Calculated properties

[DFT-r2SCAN] beta-Cu2V2O7 (space group C2/c), Cu 2p core level, reference: copper, in space group 225 (remark: Divalent Cu's line probably comes out about 2 eV too low, so even the shift's sign may be wrong): initial-state term of the binding energy shift ΔEB = -0.76 eV
[DFT-r2SCAN] hedenbergite (CaFeSi2O6), Ca 2p photoelectron line, reference: calcium, in space group 225: initial-state term of the binding energy shift ΔEB = -1.00 eV